DFT results

At the ensemble Monte Carlo (on r²SCAN's valleys corrected by HSE06) level, GeIn2MgP4 in I-4 (bands: hse06, direction: fastest, kelvin: 300, field: 100, length: 50) shows an electron drift mobility in the field direction from Monte Carlo simulation of 1300 cm²/Vs. At the LAK level, strontium chromate in P21/c shows a calculated VBM–CBM gap of 3.17 eV. Experiment gives it a band gap of 2.44 eV. According to r²SCAN+rVV10, C12H17N3O3 in P-1 has a mean atomic volume of 8.4 Å³/atom. At the r²SCAN+rVV10 level, I2KRb in R-3m shows a conduction-band effective mass of 0.34 mₑ. At the r²SCAN+rVV10 with HSE06 band edges level, the ZnP2 (001)/Gd2Ti2O7 (100) heterointerface (remark: 4f levels left out) shows a VBM of ZnP2 relative to Gd2Ti2O7 of 2.06 eV and a CBM of ZnP2 relative to Gd2Ti2O7 of -0.31 eV. At the r2SCAN level, zirconium phosphate sulfate in Cc shows a mh* along c of 2.3 mₑ and a hole effective mass along b of 17 mₑ. At the r²SCAN shifted to the HSE06 gap level, Cu6La4MgS10 in P-1 shows a refractive index for 589 nm light polarised at an angle of 24° to the a-axis of 2.92, a refractive index at 589 nm in a direction 26° from the b axis of 2.99 and a n at 589 nm along the indicatrix axis 40° from the crystallographic c axis of 3.02. At the PBEsol level, LaAs2O4I in P4/mmm (remark: without LO-TO splitting) shows a highest-frequency Γ mode without LO–TO splitting of 515 1/cm. At the r2SCAN level, GaMg2Rh4Ti in P4/mmm shows a wavelength at the reflectance minimum of 570 nm and a R_min at the reflectivity dip of 50 %. According to LDA, WMo2Ru5 in Fmm2 has a N(E) within ~0.2 eV of EF of 0.779 states/eV per atom. According to vdW-DF3-opt1, F4PtZn in I-4 (remark: doubtful: the gap is so narrow that the bands may be crossed or inverted) has a calculated VBM–CBM gap of 0.04 eV. At the G0W0@r²SCAN, before the exciton level, Ga3InN4 in Cm shows a calculated fundamental gap from G0W0 without electron–hole interaction of 2.31 eV. According to r2SCAN, Al2MgSeTe3 in P1 (remark: signs depend on the cell's orientation) has a d11 coefficient for second-harmonic generation of -2.15 pm/V, a d16 coefficient for second-harmonic generation of 1.39 pm/V, a d12 coefficient for second-harmonic generation of -1.13 pm/V and a d33 coefficient for second-harmonic generation of -0.85 pm/V. At the r2SCAN level, PSr in P-62m shows a lattice thermal conductivity along the a axis at 300 K from the Boltzmann transport equation with r2SCAN of 5.10 W/mK, a b-axis κl at T = 300 K obtained by solving the BTE with the r²SCAN functional of 5.10 W/mK, a c-axis lattice thermal conductivity at 300 K from the Boltzmann transport equation with r2SCAN of 5.54 W/mK, a MFP below which phonons contribute 50% of κ_lat at 300 K (r²SCAN, BTE) of 41.3 nm, an isotope-pure κph at T = 300 K, averaged over directions (BTE, r2SCAN) of 5.27 W/mK and a r2SCAN BTE 4ph share of heat-carrying phonon scattering at T = 300 K of 4.9 %. According to r2SCAN, Li2Pb2CuB4O10 in C2/c has a ΔHf of -2.13 eV per atom. At the r2SCAN level, a (100) slab of perovskite gadolinium scandate shows an E_surf of 1.37 J/m^2. According to r²SCAN+rVV10, R-3m Y2C(10-14) on P4/nmm BiOI(001) (remark: this method failed a lab check: work of separation) has a W_sep of 0.896 J/m^2. At the r2SCAN level, Ti3NiZn2 in P4/mmm shows a Wulff-averaged surface energy of 1.89 J/m^2, a percentage area of the main crystallographic form in the equilibrium habit of 39.9 %, a flatness of the equilibrium crystal habit of 1.08, an equilibrium crystal shape (ECS) elongation of 1, an equilibrium crystal shape (ECS) sphericity Ψ of 0.96 and an energy of formation for a particle 5 nanometres in size of -0.051 eV per atom. According to PBEsol, Sr2Au in Pnnm (-1.2% biaxial strain in the (010) plane) has a minimum optical phonon frequency ω_min at the Γ point (imaginary modes negative) of 38.84 1/cm. According to r²SCAN+rVV10, AsS2 in P21 has a per-atom electron population of the occupied As(4s) states of 1.8, an As 4s-band center vs. VBM (occupied states) of -10.21 eV, a per-atom electron population of the occupied As(4p) states of 2.7, a per-atom electron population of the occupied S(3p) states of 4.3 and a S 3p-band center vs. VBM (occupied states) of -3.01 eV. At the optB88-vdW level, MoPt4W in P4/mmm shows a minimum optical phonon frequency ω_min at the Γ point (imaginary modes negative) of 43.21 1/cm. At the r²SCAN+rVV10 level, AmCs8O6 in R-3 shows a mh (∥ ab) of 7.8 mₑ. According to r2SCAN, InPd2RhSc4 in R-3m has a mean atomic volume of 18.7 Å³/atom. According to r²SCAN+rVV10, C14H12Br2O6Zn in C2/c has a zz component of the Zn electric-field-gradient tensor in its principal axis system of 7.66 ×10²¹ V/m², an asymmetry parameter η of the Zn EFG tensor of 0.10, a magnitude of CQ(Zn) of 22.6 MHz, a highest nuclear quadrupole resonance frequency of zinc of 6.76 MHz, a zz component of the Br electric-field-gradient tensor in its principal axis system of 73.2 ×10²¹ V/m² and an asymmetry parameter η of the Br EFG tensor of 0.11. At the r²SCANh level, monoclinic aluminium niobate in C2/m shows a calculated VBM–CBM gap of 4.95 eV. According to r2SCAN, Au4La2Si3Zn in P-4m2 has a free-carrier plasma frequency of 4.52 eV, a Fermi-surface rms average of vF of 6.38 ×10⁵ m/s, a product of resistivity and mean free path of 16.7 ×10⁻¹⁶ Ω m², a lowest free-carrier plasma energy of 3.72 eV, an ωp,max of 4.87 eV and a resistivity × MFP along the best axis of 14.1 ×10⁻¹⁶ Ω m². According to r2SCAN, AlCCe3 in Pm-3m has an absorptive part of the interband relative permittivity at 3 eV of 12 and an absorptive part of the interband relative permittivity at 5 eV of 8.8. According to r²SCAN+rVV10, CoS2 (100) on a Cu2ZnSnSe4 (100) substrate has a shortest distance across the interface of 2.33 Å and an interface dipole barrier of 0.106 eV. At the r2SCAN level, YbCd2Sb2 in P-3m1 (remark: 4f levels left out) shows a calculated smallest valence-to-conduction band gap at the same k-point of 0.572 eV. At the r2SCAN level, BiHf2SbSc2 in I4mm shows a g(EF) of 0.92 per eV per atom. According to r²SCAN+rVV10 with HSE06 band edges, the RbLaO2 (10-11)/CaBr2 (100) heterointerface, coincidence cell 3 has a VBM of RbLaO2 relative to CaBr2 of 1.49 eV and a CBM of RbLaO2 relative to CaBr2 of 0.355 eV. At the r2SCAN level, MgZn3O4 in Pmn21 shows a root-mean-square displacement of magnesium atoms along a at 298 K of 0.080 Å, a √⟨u_b²⟩ of Mg at 298 K of 0.081 Å, a √⟨u_c²⟩ of Mg at 298 K of 0.088 Å, a root-mean-square displacement of zinc atoms along a at 298 K of 0.084 Å, a √⟨u_b²⟩ of Zn at 298 K of 0.084 Å and a √⟨u_c²⟩ of Zn at 298 K of 0.089 Å.